First-principles data

ditantalum nitride (10-10) with a pentatitanium trisilicide (10-10) overlayer / r2SCAN+rVV10 / work of separation (WoS) 4.57 J m-2 / shortest nearest-neighbor distance across the interface 2.05 Å / contact potential difference (CPD) -0.61 eV
ZnY2S4 [Pnma, orthorhombic], zirconium atom occupying an yttrium lattice site, position 4a, x/a = 0, y/b = 0, z/c = 0 / r2SCAN with HSE06 band edges / number of singly occupied orbitals in the +1 charge state 0.00 / number of singly occupied orbitals in the 0 charge state 1 / number of singly occupied orbitals in the -1 charge state 2
Mg3BN3 [P63/mmc], holes / HSE06+SOC / thermopower S with 1e+18 carriers/cm³ at 300 K 716 μV/K / thermopower S with 1e+19 carriers/cm³ at 300 K 517 μV/K / thermopower S with 1e+20 carriers/cm³ at 300 K 319 μV/K / thermopower S with 1e+21 carriers/cm³ at 300 K 124 μV/K
Sn2Ni4Sm [I4/mcm, tetragonal] / r2SCAN / g(EF) 0.58 per eV per atom
CuAg2Pd5 [I4/mmm, tetragonal] / PBEsol / minimum optical phonon frequency ω_min at the Γ point (imaginary modes negative) 76.52 cm-1 / 300 K lattice-scattering resistivity in the basal plane 4.359 μΩ-cm / phonon-limited resistivity along the c axis at 300 K 5.580 μΩ-cm / electron-phonon coupling constant λ 0.165 / conduction-electron mean free path at 300 K 22.33 nm
UY2Cs3Se6 [C2/m, monoclinic] / r2SCAN+rVV10 shifted to the HSE06 gap / refractive index at 589 nm in a direction 34° from the b axis 2.10 / n (λ = 589 nm, E at 34° to a) 2.11 / refractive index n for 589 nm light polarised normal to (001) 2.20
non-crystalline silicon-nitrogen-oxygen (40 at.% Si, 40 at.% N and 20 at.% O), magnesium interstitial, site average / HSE06 (remark: this method missed its lab check in oxides; a learned potential made the glass) / vertical charge transition level above the VBM, charge 0 to +1 0.73 eV / energy separation from the vertical 0 → +1 level up to the conduction band edge 3.97 eV
defect spinel Ti3Zn2O8, vanadium atom occupying a titanium lattice site / the study of a defect in DD-RSH-CAM (with r2SCAN's lattice and size correction) / defect acceptor level above the VBM (DD-RSH-CAM) 3.51 eV / DD-RSH-CAM depth of the defect's deepest level from the nearer band edge 2.45 eV
GaCo4Fe8Ge3 [P-43m, cubic] / PBEsol+DMFT / maximum long-time d-shell magnetic moment in the paramagnetic phase 2.492 Bohr magnetons / maximum instantaneous local moment of a d shell 2.714 Bohr magnetons
InP/In0.875Ga0.125As0.875P0.125 on InP(001) / HSE06+SOC / conduction band step from InP to In0.875Ga0.125As0.875P0.125 -0.404 eV / valence band step from In0.875Ga0.125As0.875P0.125 to InP -0.496 eV / theoretical band gap Eg of InP 1.38 eV / theoretical band gap Eg of In0.875Ga0.125As0.875P0.125 0.485 eV
YbOBr [P4/nmm], at 600 K / r2SCAN+rVV10 / median vg of heat-carrying phonons along the direction of lowest κ 0.83 km s⁻¹ / median relaxation time of heat-carrying phonons along the lowest-κ direction 16 ps
C12H8Br2FeN4 [Pnnm, orthorhombic], (010) slab, outermost layer N, subsurface H / r2SCAN+rVV10 / m_loc of the uppermost Fe sites 3.43 Bohr magnetons